Formula	Space group	Theory	Magnetic moment [μB per atom]
MnCoF6	R-3	HISS	0.00